Simulation summary

We ran MACE-MPA-0 (machine-learned potential) on tetragonal strontium magnesium phosphide (SrMg2P2) (I4/mmm) and found that its volume of the unit cell (Z = 2) is 226.4 Å³ and its volume per atom is 22.64 Å³.
We ran SCAN on cubic MoRu2Zn intermetallic (Fm-3m) and found that its unit cell volume is 222.2 Å³ and its number of formula units Z is 4.
We ran PBEsol on marcasite-type NiSb2 and found that its unit cell volume is 123.9 Å³ and its number of atoms in the cell is 6.
When Rb2AuAgSe2 (C2/m) is calculated with PET-OMAD-S (machine-learned potential), the unit cell volume (Z = 2) is 423.5 Å³.
We ran MACE-MPA-0 (machine-learned potential) on monoclinic barium calcium tantalum sulfide (Ba2CaTaS6) (C2/m) and found that its unit cell volume is 539.7 Å³ and its number of atoms in the cell is 20.
We ran PET-OMat-S (machine-learned potential) on triclinic VNi4Ga intermetallic (P-1) and found that its cell volume V (6 atoms) is 69.62 Å³.
We ran r2SCAN on tetragonal Ta2Pd intermetallic (P4/nmm) and found that its cell volume V (Z = 2) is 101.5 Å³.
We ran BEEF-vdW on monoclinic iron gold antimonide (FeAuSb4) (P2/m) and found that its unit cell volume is 144.1 Å³, its number of atoms in the cell is 6 and its volume per atom is 24.02 Å³.
We ran PBE on L12 Pb3Na and found that its unit-cell volume (4 atoms) is 121.4 Å³ and its volume per atom is 30.35 Å³.
When tetragonal lanthanum scandium rhodium antimonide (La2ScRh4Sb3) (P-4m2) is calculated with r2SCAN, the unit cell volume (Z = 1) is 215.9 Å³ and the volume per atom is 21.59 Å³.
When trigonal silver thallium selenide (AgTlSe2) (P3m1) is calculated with PBEsol, the volume of the unit cell is 114.0 Å³ and the number of atoms in the cell is 4.
When monoclinic SbPS4 (P21/m) is calculated with r2SCAN+rVV10, the cell volume is 299.3 Å³ and the number of atoms in the cell is 12.